We ran DFT (r2SCAN) on Ta3MoW4 in Cmmm and found that its electron-phonon coupling strength λ is 0.207 and its conduction-electron mean free path at 300 K is 20.64 nm.